DFT results

Compound & Space group & Case & Method & Remark & Result \\
\hline
Ag14Sn2Te9 (silver tin telluride) & #2 & 119Sn Mössbauer resonance & r2SCAN+rVV10 & - & Sn Mössbauer isomer shift with respect to CaSnO3 or SnO2 3.42 mm/s; Sn Mössbauer ΔEQ 0.39 mm/s; EFG tensor eigenvalue Vzz for Sn -4.46 ×10²¹ V/m²; asymmetry parameter of the electric field gradient at Sn 0.60 \\
Sr3Sc2Ag2O5Se2 & #139 & - & r2SCAN+D3(BJ) & - & CBM effective mass 0.41 m_e \\
Al3O3(PO4) & #160 & - & r2SCAN & - & shear modulus μ 95.8 GPa; elastic modulus (E) 246 GPa; transverse contraction ratio 0.28; density 3.34 g cm⁻³; bulk modulus 188 GPa; elastic anisotropy index Aᵁ 0.07 \\
amorphous Si56H34C10 at 2.097 g/cm³ & - & - & r2SCAN+rVV10 & a learned potential made the glass; the alloy has partly unmixed; this method failed its lab check; its conductivities tend to be low & Allen-Feldman thermal conductivity at 600 K 0.620 W/mK \\
CaMg2(CO3)3 & Cc & (110) surface & r2SCAN & - & surface energy per unit area 0.83 J/m^2 \\
Ag-Al compound AgAl & #141 & lattice parameters set to AgIn values & LDA & doubtful & average band velocity magnitude at EF 9.885 10⁵ m/s \\
orthorhombic Cu3PSe4(010) deposited on trigonal CaMg2As2(0001) & - & - & r2SCAN+rVV10 & - & W_sep 0.709 J/m^2; smallest cross-interface atomic separation 2.25 Å; interface dipole barrier 0.700 eV \\
LuMn2O5 (lutetium manganese oxide) & #55 & - & HSE06 & - & high-frequency dielectric constant ε∞ 5.36; index of refraction 2.32; birefringence 0.307; R (below Eg) 0.158; electronic polarizability 12.1 Å³ per formula unit \\
Ca-Ag-Ga compound CaAg3Ga2 & #65 & +2% equibiaxial strain in (001) & HSE06 & - & lowest zone-center optical phonon frequency (negative if imaginary) 49.75 cm-1 \\
C10H8CdN6S2 & Cmce & - & r2SCAN+rVV10 & - & highest phonon frequency ω_max 3211 cm-1; average phonon wavenumber 971 cm-1; Debye temperature θD from the average phonon frequency 1862 K; largest phonon band gap 1061 cm-1; vibrational energy at 0 K 180.5 meV per atom; cv at 298 K 0.778 J/g·K \\
SrAl2O4 & C2 & (110) surface & r2SCAN+rVV10 & - & surface energy per unit area 1.55 J/m^2 \\
Mn-Co-Al compound Mn3CoAl4 & #123 & - & PBEsol+DMFT & - & maximum long-time d-shell magnetic moment in the paramagnetic phase 2.605 μB; largest instantaneous d-shell moment m_inst 2.996 μB \\